Calculated properties

compound, space group, functional, result
ordered Hg0.25Zn0.75Te, Cm, Stillinger-Weber (force field), volume of the unit cell (16 atoms) 473.9 Å³
AgPdTh4, I422, r²SCAN, volume of the unit cell 327.2 Å³; number of atoms in the cell 12
Al16InAg15Te8S24, P1, r2SCANh, volume of the unit cell 1514 Å³; number of atoms in the cell 64
BaCuB2O5, C2, r2SCANh, volume of the unit cell (18 atoms) 235.6 Å³
Ga2MgSiN4, I-42m, DFT-LDA, volume of the unit cell 174.8 Å³; number of formula units Z 2
TlCo22C6, Fm-3m, GGA-PBE, volume of the unit cell 1134 Å³; number of atoms in the cell 116
SnGa3CN3, Pm, r2SCAN+D3(BJ)-ATM, volume of the unit cell (8 atoms) 100.0 Å³
TaP2, P6/mmm, HSE, volume of the unit cell (3 atoms) 43.20 Å³
diamond-cubic Ge, Fd-3m, PBE+D3(BJ), volume of the unit cell 187.3 Å³; number of atoms in the cell 8; volume per atom 23.42 Å³
AlMgCaNaS4, Pc, r²SCAN, volume of the unit cell (16 atoms) 387.2 Å³
Au3SF2, Immm, r2SCAN+D3(BJ)-ATM, volume of the unit cell (Z = 2) 201.3 Å³
WNiP2, P63/mmc, PET-OMat-S (machine-learned potential), volume of the unit cell 109.2 Å³; number of formula units Z 2
Pd3IrGe2, Ibam, r²SCAN, volume of the unit cell (24 atoms) 375.6 Å³
InPrTe2, R-3m, r2SCAN+rVV10, volume of the unit cell (hexagonal axes) 423.8 Å³; number of formula units Z 3
La4ZnIn, P4/mmm, GGA-PBEsol, volume of the unit cell 176.7 Å³; number of atoms in the cell 6
In3Ir3Zr2HfMg3, Imm2, GGA-PBEsol, volume of the unit cell (24 atoms) 421.4 Å³; volume per atom 17.56 Å³
ZrSiS4, P2/m, PET-OMat-S+D3(BJ) (machine-learned potential), volume of the unit cell (Z = 1) 119.7 Å³
CaEuSn4, P2/m, PET-OMat-S (machine-learned potential), volume of the unit cell (Z = 1) 185.5 Å³
ordered W0.5Mo0.5Ge0.25Si1.75, P4mm, PET-OMat-S (machine-learned potential), volume of the unit cell (12 atoms) 166.0 Å³; volume per atom 13.83 Å³
TiWAs, P-62m, r²SCAN, volume of the unit cell (9 atoms) 139.8 Å³
La2MgTiO6, P21/c, r²SCAN, volume of the unit cell (Z = 2) 245.6 Å³
Zn2CdMgO4, P3m1, GGA-PBE, volume of the unit cell 107.3 Å³; number of formula units Z 1
BiNaSeTe, R3m, r²SCAN, "volume of the unit cell (hexagonal axes, 12 atoms) 357.9 Å³"
Ga2InAs3, C2/m, PET-OMAD-S (machine-learned potential), volume of the unit cell 595.7 Å³; number of atoms in the cell 24; volume per atom 24.82 Å³
AuCu6, R-3m, r²SCAN, volume of the unit cell (hexagonal axes) 261.2 Å³; number of formula units Z 3
TaCsF6, R-3, r²SCAN, "volume of the unit cell (hexagonal axes, 24 atoms) 435.1 Å³; volume per atom 18.13 Å³"
Sr2Ca2Pd3, C2/m, r²SCAN, volume of the unit cell (14 atoms) 378.1 Å³
MgFePd6, Cmcm, PET-OMat-S (machine-learned potential), volume of the unit cell (Z = 4) 482.4 Å³
Y2ErZn6Al6, Fmmm, GGA-PBEsol, volume of the unit cell 1074 Å³; number of formula units Z 4
YPt2Al, P63/mmc, HSE, volume of the unit cell 148.5 Å³; number of atoms in the cell 8
Cd2SbBr2, P21/c, r2SCAN+D4, volume of the unit cell (Z = 4) 636.8 Å³
SnGeSc2S5, R3m, r2SCAN+rVV10, volume of the unit cell (hexagonal axes) 627.5 Å³; number of atoms in the cell 27